Simulation summary

BaCa6O(PO4)4 (R-3m), holes by r²SCAN + SOC (remark: The holes are so heavy that they may hop rather than move in bands, which the calculation assumes) → Seebeck coefficient (1e+18 cm⁻³ doping, 600 K) 818 μV/K, Seebeck coefficient (1e+19 cm⁻³ doping, 600 K) 620 μV/K, Seebeck coefficient (1e+20 cm⁻³ doping, 600 K) 421 μV/K, Seebeck coefficient (1e+21 cm⁻³ doping, 600 K) 216 μV/K
TiZn₂Al (P4/mmm, No. 123) by DFT (r2SCAN) → imaginary part of the interband dielectric function at 3 eV 9.7, imaginary part of the interband dielectric function at 5 eV 20